tetragonal CdKRbO2 (I4mm, tetragonal) (+3% biaxial strain in the (001) plane, other dimensions held) was studied in mBEEF, where its mean electron effective mass equals 0.70 electron masses. monoclinic GaBiTe3 (P21/m, monoclinic) was studied in r²SCAN+rVV10, where its mean electron effective mass equals 0.23 electron masses. Within DFT (r2SCAN), tetragonal NpNaS2 (I41/amd, tetragonal) is found to have a mean electron effective mass of 0.35 electron masses. Within DFT (r2SCAN), In2GaP2As (Cm) is found to have a mean electron effective mass of 0.07 electron masses. Within PBEsol+U, CuNb2O6 (P-1) (remark: not the ground state; doubtful) is found to have a mean electron effective mass of 2.09 electron masses. Within r²SCAN+U, GdFeO3-type TiLaO3 is found to have a mean electron effective mass of 1.70 electron masses. Within r²SCAN+rVV10, monoclinic C10H10F6N2O4 (P21/c, monoclinic) is found to have a mean electron effective mass of 6.40 electron masses. GaBN2 (Aem2) (on the lattice of AlBN2) was studied in r²SCAN+rVV10 (remark: doubtful), where its mean electron effective mass equals 0.72 electron masses.